{"formula": "LaCu₂Ga₃", "sg": "P6/mmm", "case": "+1.6% biaxial strain in the (10-10) plane, other dimensions held", "xc": "r²SCAN", "lowest q = 0 optical phonon frequency ν_opt (minus sign if imaginary) [cm⁻¹]": 84.28}
{"formula": "Mn₂GeSe₄", "sg": "I4̄2m", "case": "-0.8% uniaxial strain along [001]", "xc": "r²SCAN", "remark": "doubtful: it relaxed to a cell whose proportions differ from the given one's by over 8%", "average electron effective mass [m_e]": 0.90}
{"formula": "BaMg₂Pb₂", "sg": "P4/nmm", "xc": "r²SCAN", "shear modulus of elasticity [GPa]": 20.0, "E [GPa]": 50.7, "transverse contraction ratio": 0.27, "crystal density [g/cm^3]": 6.52, "hydrostatic bulk modulus [GPa]": 36.4, "elastic anisotropy index Aᵁ": 0.05, "measured": "density = 6.5 g/cm³ (CaBe2Ge2 type, measured density)"}
{"formula": "Li6NCl3", "sg": "P-3m1", "case": "neutral Li vacancy (next to 3 Li and 3 N), 40-atom cell, from the pure elements", "xc": "AM05", "remark": "doubtful: it includes the strain energy of another functional's geometry", "formation enthalpy [eV]": 1.29}
{"formula": "Y₄Mg", "sg": "I4/mmm", "xc": "r²SCAN", "d ln M/d ln V": 0.46, "hydrostatic bulk modulus [GPa]": 40.6}
{"formula": "Zn₂Cr₃O₈", "sg": "P1̄", "xc": "r2SCAN+U", "formation enthalpy [eV atom⁻¹]": -1.92}
{"formula": "CuCoSnSe₄", "sg": "Imma", "xc": "LDA", "N(E) within ~0.4 eV of EF [states/eV per atom]": 0.444}
{"formula": "EuGe2-type strontium digermanide", "xc": "r2SCAN with the coupling to phonons", "γ (r2SCAN) [mJ/(mol K²)]": 0.76}